CrRh3Pt12 [P4/mmm] by r²SCAN => E_hull 11 meV per atom, cohesive energy of the solid 5.60 eV/atom, DOS at the Fermi level 1.33 per eV per atom, unrenormalized Sommerfeld coefficient γ0 50.1 mJ/(mol K²), mass density 18.8 g/cc, spin-orbit-corrected cohesive energy E_coh 5.16 eV/atom
MnPd6Cu2 [C2/m] by r²SCAN => E_hull 87 meV per atom, cohesive energy of the solid 4.09 eV/atom, DOS at the Fermi level 0.61 per eV per atom, unrenormalized Sommerfeld coefficient γ0 12.96 mJ/(mol K²), mass density 10.52 g/cc
ScPdZnAl [F-43m] by r²SCAN => E_hull 30 meV per atom, cohesive energy of the solid 3.99 eV/atom, DOS at the Fermi level 0.40 per eV per atom, unrenormalized Sommerfeld coefficient γ0 3.76 mJ/(mol K²), mass density 6.34 g/cc
Ni6Si5 [P21/m] by r²SCAN => E_hull 32 meV per atom, cohesive energy of the solid 5.12 eV/atom, DOS at the Fermi level 0.16 per eV per atom, unrenormalized Sommerfeld coefficient γ0 4.1 mJ/(mol K²), mass density 6.22 g/cc
CaYAgAl [F-43m] by r²SCAN => E_hull 82 meV per atom, cohesive energy of the solid 3.48 eV/atom, DOS at the Fermi level 0.58 per eV per atom, unrenormalized Sommerfeld coefficient γ0 5.44 mJ/(mol K²), mass density 4.46 g/cc
Pd4Au5 [Immm] by r²SCAN => E_hull 22 meV per atom, cohesive energy of the solid 3.81 eV/atom, DOS at the Fermi level 0.43 per eV per atom, unrenormalized Sommerfeld coefficient γ0 9.18 mJ/(mol K²), mass density 15.94 g/cc, E_form (SOC) -0.096 eV/atom
Ti5FeIr6 [Immm] by r²SCAN => E_hull 0.0 meV per atom, cohesive energy of the solid 6.77 eV/atom, DOS at the Fermi level 0.45 per eV per atom, unrenormalized Sommerfeld coefficient γ0 12.8 mJ/(mol K²), mass density 13.71 g/cc, E_form (SOC) -0.856 eV/atom
RhIr [P4/mmm] by r²SCAN => E_hull 14 meV per atom, cohesive energy of the solid 6.30 eV/atom, DOS at the Fermi level 1.06 per eV per atom, unrenormalized Sommerfeld coefficient γ0 5.00 mJ/(mol K²), mass density 17.57 g/cc, E_form (SOC) -0.026 eV/atom
YNiPd2Ga4 [R-3m] by r²SCAN => E_hull 90 meV per atom, cohesive energy of the solid 4.15 eV/atom, DOS at the Fermi level 0.39 per eV per atom, unrenormalized Sommerfeld coefficient γ0 7.44 mJ/(mol K²), mass density 8.12 g/cc
Ca2CuZn4Ga3 [P-4m2] by r²SCAN => E_hull 57 meV per atom, cohesive energy of the solid 2.58 eV/atom, DOS at the Fermi level 0.42 per eV per atom, unrenormalized Sommerfeld coefficient γ0 9.9 mJ/(mol K²), mass density 5.55 g/cc
HfNb2Ge [Cmcm] by r²SCAN => E_hull 32 meV per atom, cohesive energy of the solid 6.27 eV/atom, DOS at the Fermi level 0.54 per eV per atom, unrenormalized Sommerfeld coefficient γ0 5.12 mJ/(mol K²), mass density 9.95 g/cc, E_form (SOC) -0.490 eV/atom
CaPd4Zn2In [R-3m] by r²SCAN => E_hull 110 meV per atom, cohesive energy of the solid 3.53 eV/atom, DOS at the Fermi level 0.42 per eV per atom, unrenormalized Sommerfeld coefficient γ0 7.92 mJ/(mol K²), mass density 8.96 g/cc
Sc2CoNi [Fm-3m] by r²SCAN => E_hull 11 meV per atom, cohesive energy of the solid 4.75 eV/atom, DOS at the Fermi level 0.35 per eV per atom, unrenormalized Sommerfeld coefficient γ0 3.24 mJ/(mol K²), mass density 5.47 g/cc
SrAgIn2 [Cmcm] by r²SCAN => E_hull 23 meV per atom, cohesive energy of the solid 2.81 eV/atom, DOS at the Fermi level 0.32 per eV per atom, unrenormalized Sommerfeld coefficient γ0 3.04 mJ/(mol K²), mass density 6.78 g/cc
pyrite-type RhSe2 [Pa-3] by r²SCAN => E_hull 62 meV per atom, cohesive energy of the solid 3.95 eV/atom, DOS at the Fermi level 0.74 per eV per atom, unrenormalized Sommerfeld coefficient γ0 5.28 mJ/(mol K²), mass density 7.83 g/cc [experimental value: density = 8.03 g/cm³ (pyrite, powder, experimental density)]
Ba2Pt4AuSn3 [P-4m2] by r²SCAN => E_hull 41 meV per atom, cohesive energy of the solid 4.77 eV/atom, DOS at the Fermi level 0.49 per eV per atom, unrenormalized Sommerfeld coefficient γ0 11.4 mJ/(mol K²), mass density 11.14 g/cc, E_form (SOC) -0.733 eV/atom
Li3Mn2TiS6 [C2/m] by r²SCAN => E_hull 23 meV per atom, cohesive energy of the solid 4.13 eV/atom, DOS at the Fermi level 0.35 per eV per atom, unrenormalized Sommerfeld coefficient γ0 9.7 mJ/(mol K²), mass density 3.11 g/cc
Ra3Mg2As4 [C2/m] by r²SCAN+rVV10 => E_hull 4 meV per atom, cohesive energy of the solid 3.43 eV/atom, DOS at the Fermi level 0.04 per eV per atom, unrenormalized Sommerfeld coefficient γ0 0.90 mJ/(mol K²), mass density 6.07 g/cc, E_form (SOC) -1.112 eV/atom
BaAgMnCl6 [P-31c] by r²SCAN+U+rVV10 => E_hull 90 meV per atom, DOS at the Fermi level 0.21 per eV per atom, unrenormalized Sommerfeld coefficient γ0 4.50 mJ/(mol K²), mass density 3.68 g/cc
Cs2ScW3O12 [R-3m] by r²SCAN => E_hull 85 meV per atom, cohesive energy of the solid 5.98 eV/atom, DOS at the Fermi level 0.42 per eV per atom, unrenormalized Sommerfeld coefficient γ0 18.0 mJ/(mol K²), mass density 6.16 g/cc, E_form (SOC) -2.445 eV/atom
Mg5Al2 [Ibam] by r²SCAN => E_hull 33 meV per atom, cohesive energy of the solid 2.23 eV/atom, DOS at the Fermi level 0.37 per eV per atom, unrenormalized Sommerfeld coefficient γ0 6.02 mJ/(mol K²), mass density 1.96 g/cc
ZrBe13 [Fm-3c] by r²SCAN => E_hull 0.0 meV per atom, cohesive energy of the solid 4.15 eV/atom, DOS at the Fermi level 0.19 per eV per atom, unrenormalized Sommerfeld coefficient γ0 6.2 mJ/(mol K²), mass density 2.77 g/cc [experimental value: density = 2.73 g/cm³ (298 K)]
CaSbAs [Cmcm] by r²SCAN+rVV10 => E_hull 60 meV per atom, cohesive energy of the solid 3.49 eV/atom, DOS at the Fermi level 0.32 per eV per atom, unrenormalized Sommerfeld coefficient γ0 2.25 mJ/(mol K²), mass density 5.14 g/cc, E_form (SOC) -0.803 eV/atom
Sr3Pt3Si [C2/m] by r²SCAN => E_hull 53 meV per atom, cohesive energy of the solid 4.80 eV/atom, DOS at the Fermi level 0.36 per eV per atom, unrenormalized Sommerfeld coefficient γ0 6.02 mJ/(mol K²), mass density 8.29 g/cc, E_form (SOC) -0.894 eV/atom
VMnB [P-62m] by r²SCAN => E_hull 69 meV per atom, cohesive energy of the solid 5.24 eV/atom, DOS at the Fermi level 0.28 per eV per atom, unrenormalized Sommerfeld coefficient γ0 2.01 mJ/(mol K²), mass density 6.85 g/cc
In3SnBi [C2/m] by r²SCAN+rVV10 => E_hull 55 meV per atom, cohesive energy of the solid 2.75 eV/atom, DOS at the Fermi level 0.45 per eV per atom, unrenormalized Sommerfeld coefficient γ0 5.35 mJ/(mol K²), mass density 7.94 g/cc, E_form (SOC) 0.036 eV/atom
Y3IrAl3Ge2 [P-62m] by r²SCAN => E_hull 0.0 meV per atom, cohesive energy of the solid 5.21 eV/atom, DOS at the Fermi level 0.24 per eV per atom, unrenormalized Sommerfeld coefficient γ0 5.04 mJ/(mol K²), mass density 6.42 g/cc, E_form (SOC) -0.982 eV/atom
LaFe2Al [Pmma] by r²SCAN => E_hull 68 meV per atom, cohesive energy of the solid 4.38 eV/atom, DOS at the Fermi level 0.59 per eV per atom, unrenormalized Sommerfeld coefficient γ0 5.60 mJ/(mol K²), mass density 6.02 g/cc
Ca3LaMg4 [P4/mmm] by r²SCAN => E_hull 21 meV per atom, cohesive energy of the solid 2.22 eV/atom, DOS at the Fermi level 0.79 per eV per atom, unrenormalized Sommerfeld coefficient γ0 14.96 mJ/(mol K²), mass density 2.35 g/cc
Ba3MgZn8 [P3m1] by r²SCAN => E_hull 118 meV per atom, cohesive energy of the solid 1.74 eV/atom, DOS at the Fermi level 0.38 per eV per atom, unrenormalized Sommerfeld coefficient γ0 10.7 mJ/(mol K²), mass density 5.64 g/cc
Pt2ZnIn2 [P-3m1] by r²SCAN => E_hull 30 meV per atom, cohesive energy of the solid 4.11 eV/atom, DOS at the Fermi level 0.28 per eV per atom, unrenormalized Sommerfeld coefficient γ0 3.35 mJ/(mol K²), mass density 12.25 g/cc, E_form (SOC) -0.561 eV/atom
CoSn [C2/m] by r²SCAN => E_hull 90 meV per atom, cohesive energy of the solid 3.90 eV/atom, DOS at the Fermi level 0.44 per eV per atom, unrenormalized Sommerfeld coefficient γ0 2.06 mJ/(mol K²), mass density 8.94 g/cc, E_form (SOC) 0.092 eV/atom [experimental value: CoSn (P6/mmm): formation enthalpy = -30.1 kJ/mol (298 K)]